DFT-r2SCAN predicts that the HfGa2/ZnS (001) interface has an interface energy of -0.01 J/m².
DFT-r2SCAN predicts that the RuGa/α-Ga2O3 (0001) interface has an interface energy of 1.55 J/m².
DFT-r2SCAN gives IrO2 on β-Ga2O3(100) an interface energy of 1.56 J/m².
DFT-r2SCAN gives the Os/CdTe (001) interface an interface energy of 2.46 J/m².
DFT-r2SCAN gives the Pd5B2/GaN (0001) interface an interface energy of 1.27 J/m².
DFT-r2SCAN gives the MoSi2/Si (111) interface, with Al segregated at the interface an interface energy of 1.57 J/m².
DFT-r2SCAN predicts that the NbAl3/GaN (0001) interface has an interface energy of -0.49 J/m².
DFT-r2SCAN predicts that the Pd2Ga/Ge (001) interface has an interface energy of 0.66 J/m².
DFT-r2SCAN predicts that the Re/GaP (001) interface has an interface energy of 1.25 J/m².
DFT-r2SCAN gives the Zr2Si/AlN (10-10) interface an interface energy of 2.09 J/m².
DFT-r2SCAN gives the YH2/Ge (001) interface an interface energy of 0.35 J/m².
DFT-r2SCAN gives the Ni/Ge (111) interface an interface energy of 0.0170 J/m².
DFT-r2SCAN predicts that the RuO2/InP (110) interface has an interface energy of -2.58 J/m².
DFT-r2SCAN predicts that ScRh on AlGaN2(000-1) has an interface energy of 1.38 J/m².
DFT-r2SCAN gives the interphase boundary between Cu and Fe an interface energy of 0.772 J/m² and a work of separation of 3.32 J/m².
DFT-r2SCAN gives the Au3Zn/Si (111) interface an interface energy of 0.53 J/m².
DFT-r2SCAN predicts that the MoB/BAs (001) interface has an interface energy of 1.65 J/m².
DFT-r2SCAN gives TiAl on BeTe(001) an interface energy of 0.72 J/m².
DFT-r2SCAN gives Sc3In on 4H-SiC(0001) an interface energy of 0.50 J/m².
DFT-r2SCAN predicts that the TaV2/3C-SiC (110) interface has an interface energy of 1.09 J/m².
DFT-r2SCAN gives the VCoSi/InGaAs2 (110) interface an interface energy of 1.65 J/m².
DFT-r2SCAN predicts that the Nb3Ge/Si (001) interface has an interface energy of 0.593 J/m².
DFT-r2SCAN predicts that the VPt3/InAlP2 (001) interface has an interface energy of 0.38 J/m².
DFT-r2SCAN predicts that YSb on SiGe(110) has an interface energy of 0.833 J/m².
DFT-r2SCAN gives the Au3Zn/AlP (110) interface an interface energy of 0.80 J/m².
DFT-r2SCAN predicts that the Ta2Si/6H-SiC (0001) interface has an interface energy of 2.13 J/m².
DFT-r2SCAN predicts that the NbPt2/diamond (111) interface has an interface energy of 3.22 J/m².
DFT-r2SCAN gives the V3Ge/GaN (0001) interface an interface energy of 1.31 J/m².
DFT-r2SCAN predicts that the Nb3Au2/c-BN (001) interface has an interface energy of 3.61 J/m².
DFT-r2SCAN predicts that the ZrNi/H-terminated diamond (001) interface has an interface energy of 1.88 J/m².
DFT-r2SCAN predicts that Ru on CdTe(110) has an interface energy of 1.84 J/m².
DFT-r2SCAN predicts that the ScIr/diamond (111) interface has an interface energy of 2.36 J/m².